First-principles data

Task: estimate the r2SCAN+rVV10 result for HfLiRbSe$_{3}$ (space group P2$_{1}$/m).
Answer: n(Rb 4p) per atom summed over filled states 6.0, occupied Rb 4p band center relative to the valence band maximum -10.65 eV, n(Hf 5d) per atom summed over filled states 2.6, n(Se 4p) per atom summed over filled states 4.9 and occupied Se 4p band center relative to the valence band maximum -1.97 eV

Q: What does r2SCAN+rVV10 give for NH$_{4}$SbCl$_{6}$ (space group C2/c)?
A: The n(N 2p) per atom summed over filled states is 4.2, the occupied N 2p band center relative to the valence band maximum is -7.42 eV, the n(H 1s) per atom summed over filled states is 0.4, the occupied H 1s band center relative to the valence band maximum is -7.42 eV, the n(Sb 5s) per atom summed over filled states is 1.3 and the occupied Sb 5s band center relative to the valence band maximum is -10.13 eV.

Q: What does r2SCAN+rVV10 give for Ba6BiP3 (space group P21/m)?
A: The n(P 3p) per atom summed over filled states is 5.0 and the occupied P 3p band center relative to the valence band maximum is -1.31 eV.

Q: What does r2SCAN+rVV10 give for MgSbO$_{2}$Br (space group P2$_{1}$/m)?
A: The n(Sb 5s) per atom summed over filled states is 1.6, the occupied Sb 5s band center relative to the valence band maximum is -6.85 eV, the n(Sb 5p) per atom summed over filled states is 1.5, the occupied Sb 5p band center relative to the valence band maximum is -4.48 eV, the n(O 2p) per atom summed over filled states is 5.2 and the occupied O 2p band center relative to the valence band maximum is -4.08 eV.

Q: What does r²SCAN give for Zn$_{3}$Au$_{4}$MgY$_{2}$ (space group P$\bar{4}$m2)?
A: The n(Y 4d) per atom summed over filled states is 2.2, the Y 4d-band center vs. E$_{F}$ (occupied states) is -2.39 eV, the n(Au 5d) per atom summed over filled states is 9.7, the Au 5d-band center vs. E$_{F}$ (occupied states) is -5.05 eV, the n(Zn 3d) per atom summed over filled states is 10 and the Zn 3d-band center vs. E$_{F}$ (occupied states) is -7.58 eV.

Task: estimate the r2SCAN+rVV10 result for C$_{30}$H$_{30}$HgN$_{4}$ (space group P$\bar{1}$).
Answer: n(C 2p) per atom summed over filled states 2.9 and occupied C 2p band center relative to the valence band maximum -5.62 eV

Q: What does r2SCAN+U give for Ni3Fe2V(PO4)6 (space group R3)?
A: The n(Ni 3d) per atom summed over filled states is 8.1, the Ni 3d-band center vs. E$_{F}$ (occupied states) is -2.55 eV, the n(Fe 3d) per atom summed over filled states is 5.6, the Fe 3d-band center vs. E$_{F}$ (occupied states) is -7.05 eV, the n(V 3d) per atom summed over filled states is 2.9 and the V 3d-band center vs. E$_{F}$ (occupied states) is -4.94 eV.

Task: estimate the r²SCAN result for Y3Co2In3 (space group Amm2).
Answer: n(Y 4d) per atom summed over filled states 2.2, Y 4d-band center vs. E$_{F}$ (occupied states) -1.95 eV, n(Co 3d) per atom summed over filled states 7.8, Co 3d-band center vs. E$_{F}$ (occupied states) -2.03 eV, n(In 5s) per atom summed over filled states 1.1 and In 5s-band center vs. E$_{F}$ (occupied states) -5.78 eV

Q: What does r²SCAN give for Be$_{3}$Zn$_{2}$K$_{2}$F$_{12}$ (space group P2$_{1}$3)?
A: The n(K 3p) per atom summed over filled states is 6.0, the occupied K 3p band center relative to the valence band maximum is -10.41 eV, the n(Zn 3d) per atom summed over filled states is 10, the occupied Zn 3d band center relative to the valence band maximum is -2.33 eV, the n(F 2p) per atom summed over filled states is 5.7 and the occupied F 2p band center relative to the valence band maximum is -2.41 eV.

Q: What does r²SCAN give for Sr2EuPtO6 (space group P21/c)?
A: The n(Eu 5d) per atom summed over filled states is 1.4, the Eu 5d-band center vs. E$_{F}$ (occupied states) is -3.12 eV, the n(Eu 4f) per atom summed over filled states is 6.2, the Eu 4f-band center vs. E$_{F}$ (occupied states) is -1.12 eV, the n(Pt 5d) per atom summed over filled states is 7.3 and the Pt 5d-band center vs. E$_{F}$ (occupied states) is -4.42 eV.

Task: estimate the r²SCAN result for FeNi3 (space group P4/mmm).
Answer: n(Fe 3d) per atom summed over filled states 6.7, Fe 3d-band center vs. E$_{F}$ (occupied states) -3.09 eV, n(Ni 3d) per atom summed over filled states 8.8 and Ni 3d-band center vs. E$_{F}$ (occupied states) -2.34 eV

Task: estimate the r2SCAN+rVV10 result for LaSe2F (space group Pm).
Answer: n(La 5d) per atom summed over filled states 1.4, occupied La 5d band center relative to the valence band maximum -3.66 eV, n(La 4f) per atom summed over filled states 0.2, occupied La 4f band center relative to the valence band maximum -2.84 eV, n(Se 4p) per atom summed over filled states 4.2 and occupied Se 4p band center relative to the valence band maximum -2.66 eV

Q: What does r²SCAN give for Ag$_{2}$Ni$_{4}$Si$_{7}$ (space group C2/m)?
A: The n(Ni 3d) per atom summed over filled states is 8.9, the Ni 3d-band center vs. E$_{F}$ (occupied states) is -3.30 eV, the n(Ag 4d) per atom summed over filled states is 9.7, the Ag 4d-band center vs. E$_{F}$ (occupied states) is -5.43 eV, the n(Si 3p) per atom summed over filled states is 2.9 and the Si 3p-band center vs. E$_{F}$ (occupied states) is -4.64 eV.

Q: What does r²SCAN give for Ru$_{6}$MgP$_{4}$ (space group P$\bar{6}$m2)?
A: The n(Ru 4d) per atom summed over filled states is 7.4, the Ru 4d-band center vs. E$_{F}$ (occupied states) is -2.83 eV, the n(P 3p) per atom summed over filled states is 3.4 and the P 3p-band center vs. E$_{F}$ (occupied states) is -5.20 eV.

Q: What does r²SCAN give for ordered Hf$_{0.5}$Zr$_{0.5}$Ga (space group I4$_{1}$md)?
A: The n(Ga 4p) per atom summed over filled states is 2.4 and the Ga 4p-band center vs. E$_{F}$ (occupied states) is -2.57 eV.

Task: estimate the r2SCAN+rVV10 result for HfNI (space group R$\bar{3}$m).
Answer: n(Hf 5d) per atom summed over filled states 2.1, occupied Hf 5d band center relative to the valence band maximum -3.83 eV, n(N 2p) per atom summed over filled states 4.1, occupied N 2p band center relative to the valence band maximum -3.55 eV, n(I 5p) per atom summed over filled states 5.2 and occupied I 5p band center relative to the valence band maximum -2.69 eV

Q: What does r2SCAN+U+rVV10 give for VCs$_{2}$I$_{5}$Cl (space group Cm)?
A: The n(Cs 5p) per atom summed over filled states is 6.0, the Cs 5p-band center vs. E$_{F}$ (occupied states) is -7.41 eV, the n(V 3d) per atom summed over filled states is 3.5, the V 3d-band center vs. E$_{F}$ (occupied states) is -2.11 eV, the n(I 5p) per atom summed over filled states is 5.4 and the I 5p-band center vs. E$_{F}$ (occupied states) is -1.56 eV.

Q: What does r2SCAN+rVV10 give for Ba8As5H (space group I-4)?
A: The n(H 1s) per atom summed over filled states is 1.6 and the occupied H 1s band center relative to the valence band maximum is -2.72 eV.

Q: What does r²SCAN give for InAg$_{2}$Sr$_{3}$ (space group P4/mmm)?
A: The n(Ag 4d) per atom summed over filled states is 9.9, the Ag 4d-band center vs. E$_{F}$ (occupied states) is -4.83 eV, the n(In 5s) per atom summed over filled states is 1.6, the In 5s-band center vs. E$_{F}$ (occupied states) is -5.06 eV, the n(In 5p) per atom summed over filled states is 2.9 and the In 5p-band center vs. E$_{F}$ (occupied states) is -1.07 eV.

Task: estimate the r2SCAN+U result for WNbCa$_{2}$O$_{6}$ (space group P2$_{1}$/c).
Answer: n(Nb 4d) per atom summed over filled states 2.6, occupied Nb 4d band center relative to the valence band maximum -5.86 eV, n(W 5d) per atom summed over filled states 4.0, occupied W 5d band center relative to the valence band maximum -3.25 eV, n(O 2p) per atom summed over filled states 5.1 and occupied O 2p band center relative to the valence band maximum -4.56 eV

Task: estimate the r²SCAN result for SrLa5N6 (space group C2/m).
Answer: n(La 5d) per atom summed over filled states 1.6, La 5d-band center vs. E$_{F}$ (occupied states) -1.56 eV, n(La 4f) per atom summed over filled states 0.2, La 4f-band center vs. E$_{F}$ (occupied states) -0.80 eV, n(N 2p) per atom summed over filled states 4.0 and N 2p-band center vs. E$_{F}$ (occupied states) -0.97 eV

Task: estimate the r²SCAN result for Al$_{3}$PtY$_{3}$Ge$_{2}$ (space group P$\bar{6}$2m).
Answer: n(Ge 4s) per atom summed over filled states 1.3, Ge 4s-band center vs. E$_{F}$ (occupied states) -9.32 eV, n(Ge 4p) per atom summed over filled states 3.0 and Ge 4p-band center vs. E$_{F}$ (occupied states) -3.19 eV

Q: What does r2SCAN+rVV10 give for NaBaNbSe4 (space group P21/m)?
A: The n(Ba 5p) per atom summed over filled states is 6.0, the occupied Ba 5p band center relative to the valence band maximum is -12.57 eV, the n(Nb 4d) per atom summed over filled states is 4.0, the n(Se 4p) per atom summed over filled states is 4.8 and the occupied Se 4p band center relative to the valence band maximum is -1.77 eV.

Q: What does r2SCAN+rVV10 give for C$_{15}$H$_{12}$N$_{2}$O$_{3}$ (space group P2$_{1}$)?
A: The n(N 2p) per atom summed over filled states is 3.4 and the occupied N 2p band center relative to the valence band maximum is -3.19 eV.

Q: What does r²SCAN give for Ir$_{4}$TaSr$_{2}$Ge$_{3}$ (space group P$\bar{4}$m2)?
A: The n(Ge 4p) per atom summed over filled states is 3.0 and the Ge 4p-band center vs. E$_{F}$ (occupied states) is -3.99 eV.

Q: What does r²SCAN give for Pt$_{2}$PuSi$_{2}$ (space group P4/nmm)?
A: The n(Pu 6d) per atom summed over filled states is 2.6, the Pu 6d-band center vs. E$_{F}$ (occupied states) is -3.65 eV, the n(Pu 5f) per atom summed over filled states is 5.3, the Pu 5f-band center vs. E$_{F}$ (occupied states) is -1.13 eV, the n(Pt 5d) per atom summed over filled states is 8.9 and the Pt 5d-band center vs. E$_{F}$ (occupied states) is -4.47 eV.

Q: What does r²SCAN give for Al$_{2}$GaZnSr (space group I4mm)?
A: The n(Al 3p) per atom summed over filled states is 2.5 and the Al 3p-band center vs. E$_{F}$ (occupied states) is -3.25 eV.

Q: What does r²SCAN give for GaAu$_{3}$Sc$_{4}$ (space group R$\bar{3}$m)?
A: The n(Sc 3d) per atom summed over filled states is 1.9, the Sc 3d-band center vs. E$_{F}$ (occupied states) is -2.36 eV, the n(Au 5d) per atom summed over filled states is 9.6, the Au 5d-band center vs. E$_{F}$ (occupied states) is -5.28 eV, the n(Ga 4s) per atom summed over filled states is 1.3 and the Ga 4s-band center vs. E$_{F}$ (occupied states) is -6.55 eV.

Q: What does r²SCAN give for NbTa$_{5}$ (space group Cmmm)?
A: The n(Ta 5d) per atom summed over filled states is 4.0, the Ta 5d-band center vs. E$_{F}$ (occupied states) is -1.69 eV, the n(Nb 4d) per atom summed over filled states is 4.3 and the Nb 4d-band center vs. E$_{F}$ (occupied states) is -1.70 eV.

Q: What does r²SCAN give for SrGeN2 (space group C2/c)?
A: The n(Ge 4s) per atom summed over filled states is 0.9, the occupied Ge 4s band center relative to the valence band maximum is -9.60 eV, the n(Ge 4p) per atom summed over filled states is 1.2, the occupied Ge 4p band center relative to the valence band maximum is -3.58 eV, the n(N 2p) per atom summed over filled states is 4.5 and the occupied N 2p band center relative to the valence band maximum is -1.96 eV.

Q: What does r2SCAN+rVV10 give for C$_{11}$H$_{11}$BrS$_{3}$Si (space group P$\bar{1}$)?
A: The n(Br 4p) per atom summed over filled states is 5.1 and the occupied Br 4p band center relative to the valence band maximum is -3.04 eV.

Q: What does r²SCAN give for 6H-perovskite CaBa$_{3}$Sb$_{2}$O$_{9}$?
A: The n(O 2p) per atom summed over filled states is 5.2 and the occupied O 2p band center relative to the valence band maximum is -1.56 eV.